Crystal, Symmetry, Method, Result
Li2MgGeBr6, "R3, #146", r2SCAN+rVV10, mean atoms-in-molecules (AIM) basin volume for Li 3.9 Å3; mean atoms-in-molecules (AIM) basin volume for Mg 6.0 Å3; mean atoms-in-molecules (AIM) basin volume for Ge 17.6 Å3; mean atoms-in-molecules (AIM) basin volume for Br 36.0 Å3
Li2TiOsO6, R3, r2SCAN, mean atoms-in-molecules (AIM) basin volume for Li 3.0 Å3; mean atoms-in-molecules (AIM) basin volume for Ti 6.9 Å3; mean atoms-in-molecules (AIM) basin volume for Os 9.8 Å3; mean atoms-in-molecules (AIM) basin volume for O 12.5 Å3